BLYP gives cubic RuPdP (F-43m, #216) a lowest optical phonon at the zone centre (negative if imaginary) of 203.4 cm⁻¹.
PBEsol+DMFT predicts that tetragonal HfMnRhFe (P-42m, #111) has a largest lasting moment of a d shell in the paramagnet of 3.589 μB and a largest instantaneous moment of a d shell of 3.750 μB.
r²SCAN+rVV10 predicts that the neutral V_In defect in tetragonal AgMg2InSe4 (I-42m, #121) (under indium-rich conditions) has a defect formation energy of 4.58 eV.
DFT (r2SCAN) gives rhombohedral SrCa2Pd7Pt2 (R-3m, #166) a permittivity at 633 nm (ε1) of -7.1 and a permittivity at 633 nm (ε2) of 21.
N12 predicts that a neutral Sn vacancy in SrSnS2 (Pmn21) (32-atom cell, from the pure elements) has a defect formation energy of 0.69 eV.
r²SCAN shifted to the HSE06 gap predicts that lacroixite (NaAl(PO4)F) has a refractive index at long wavelengths of 1.56, an electronic permittivity of 2.44, a refractive index at 589 nm of 1.57, a birefringence at long wavelengths of 0.011, a birefringence at 589 nm of 0.011 and a Abbe number of 99.
a photodiode's simulation (drift-diffusion, with HSE06's gap and AMSET on r²SCAN's bands) gives tetragonal Ba4Hf3O10 (I4/mmm, #139) (remark: for evenly absorbed light, since the calculation absorbs none) a photodiode bandwidth of 0.58 GHz and a saturation current density of 389.4 A/cm².
r²SCAN+U predicts that monoclinic Rb2ScNp3O12 (C2/m, #12) has a largest spin moment within a sphere of 0.96 μB, a mean spin splitting in the top 1 eV of filled states of 0.020 eV, a mean spin splitting in the bottom 1 eV of empty states of 0.021 eV and a best other order less best altermagnet of -0.1 meV per magnetic atom.
DFT (r2SCAN) predicts that rhombohedral CeRuH6 (R-3m, #166) has a hole mass (in the ab plane) of 2.9 m_e and a hole mass (along c) of 5.4 m_e.
DFT (r2SCAN) gives triclinic Ba3SrSb2O9 (P-1, #2) an elastic constant (C11) of 141 GPa, an elastic constant (C12) of 60.7 GPa, an elastic constant (C13) of 69.7 GPa, an elastic constant (C22) of 146 GPa, an elastic constant (C23) of 70.1 GPa and an elastic constant (C33) of 164 GPa.
HSE06 + SOC predicts that free holes in tetragonal AgAlGeSe4 (I-4, #82) has a highest power factor over relaxation time (300 K) of 37 ×10¹⁰ W/(m K² s), a highest power factor over relaxation time (600 K) of 51 ×10¹⁰ W/(m K² s) and a highest power factor over relaxation time (900 K) of 53 ×10¹⁰ W/(m K² s).
DFT (r2SCAN) gives monoclinic Fe2PtSe9 (P21, #4) a shear modulus of 31 GPa and a Young's modulus of 76 GPa.
r²SCAN+rVV10 gives the (10-10) surface of LiBa3N (P63/mmc) (ending in Li over Ba) a surface energy of 0.32 J/m2.
DFT (r2SCAN) gives the Pr 3d core level of tetragonal Pr2Ru3Ge5 (P4/mnc, #128) (reference: fcc praseodymium, in space group 225) a binding energy shift of 0.19 eV, an initial state part of the shift of -0.30 eV and a screening part of the shift of 0.50 eV.
hybrid DFT (HSE06) gives the Cu_i defect in tetragonal sodium borohydride (NaBH4) (P42/nmc, #137) (remark: further charges may be stable) a transition level above valence band (+3/+1) of 0.88 eV, a transition level below conduction band (+3/+1) of 6.74 eV, a transition level above valence band (+1/-1) of 6.08 eV and a transition level below conduction band (+1/-1) of 1.53 eV.
DFT (r2SCAN) gives hexagonal CaYMg14 (P-6m2, #187) a colour CIELAB (L*) of 93, a colour CIELAB (a*) of 0.00, a colour CIELAB (b*) of 4 and a colour CIELAB (C*) of 4.
r²SCAN with HSE06 band edges gives Er vacancy in Er2HfS5 (Pnma) (in the growth that favours it most) a formation energy with Fermi level at valence band top (charge +1) of 1.17 eV, a formation energy with Fermi level at valence band top (charge 0) of 2.31 eV, a formation energy with Fermi level at valence band top (charge -1) of 2.59 eV and a formation energy with Fermi level at valence band top (charge -3) of 4.26 eV.
DFT (r2SCAN) predicts that monoclinic Cs2BaAs2O6 (C2/m, #12) has an electron density of states mass of 1.0 m_e, an effective density of conduction states at 300 K of 2.6e+19 per cm³, a distance to the next conduction band of 0.96 eV, a hole mass of 1.8 m_e, a hole density of states mass of 4.1 m_e and an effective density of valence states at 300 K of 2.1e+20 per cm³.
r²SCAN+U gives Sr2MnTiO6 (P4/mmm) (at 600 K) a lattice thermal conductivity (a) of 3.8 W/(m K), a lattice thermal conductivity (b) of 3.8 W/(m K) and a lattice thermal conductivity (c) of 4.7 W/(m K).
MVS gives tetragonal HfPtAgCu (I-4m2, #119) a density of states within about 0.2 eV of the Fermi level of 0.424 states/eV per atom and a mean Fermi velocity of 3.297 10⁵ m/s.
a dielectric-dependent hybrid + SOC gives the β-(AlxGa1−x)2O3 (x = 0.125)/β-Al0.25In0.25Ga1.5O3 heterojunction, pseudomorphic on β-Ga2O3(010) (remark: this method failed a lab check: barrier for holes) a hole barrier from the first layer into the second of 0.010 eV.
PET-OMAD-S (machine-learned potential) predicts that RuRhPtAl3 (Amm2) has a lowest optical phonon at the zone centre (negative if imaginary) of 112.2 cm⁻¹.
Boltzmann equation in r²SCAN+rVV10 predicts that trigonal Bi4In2S9 (P-3c1, #165) has a share of the lattice thermal conductivity that is tunnelling between modes at 300 K by the Boltzmann equation in r2SCAN of 33.46 %, a ratio of the best direction's lattice thermal conductivity to the worst's at 300 K by the Boltzmann equation in r2SCAN of 1.17, a lattice thermal conductivity in its worst direction at 300 K by the Boltzmann equation in r2SCAN of 1.22 W/(m K), a mean width of the phonons, as a share of their frequency, at 300 K by the Boltzmann equation in r2SCAN of 5.36 % and a mean lattice thermal conductivity at 300 K by the Boltzmann equation in r2SCAN of 1.29 W/(m K).
DFT (r2SCAN) predicts that orthorhombic Zr3Pd3ZnIn2 (Amm2, #38) has an absorption of a small sphere in water (400 to 700 nm) of 14 μm²/μm³ and an absorption of a small sphere in water (700 to 1350 nm) of 3.9 μm²/μm³.
DFT (r2SCAN) gives monoclinic NpAsSe (P21/m, #11) a sizes of spin moments (with spin-orbit coupling, Np) of 3.52 μB.
r²SCAN+rVV10 gives Bi4O5S (Aea2) a volume of 18.2 Å³/atom.
DFT (r2SCAN) predicts that Ta5RuPt4 (P4/mmm) has a states at Fermi level with spin-orbit coupling of 0.68 per eV per atom and a cohesive energy with spin-orbit coupling of 7.01 eV/atom.
DFT (r2SCAN) predicts that P substituting for O (4-fold site) in BaO2F (R3m) (1 in 16) has a mean distance from the doped site to its nearest neighbour of 1.492 Å and a change in volume per atom of 6.094 %.
r²SCAN+rVV10 predicts that monoclinic CuRhTe4 (P2/m, #10) has a nearest neighbours (Cu–Te) of 2.58 Å and a nearest neighbours (Rh–Te) of 2.64 Å.
SevenNet-0 (machine-learned potential) gives orthorhombic In3Ga2P4As (Imm2, #44) an energy of formation of -0.28 eV/atom.
hybrid DFT (HSE06) gives BiFePaO6 (Cmm2) a calculated band gap of 1.31 eV.
DFT (r2SCAN) predicts that AlAs(110) with an Au overlayer has an interface energy of 0.573 J/m².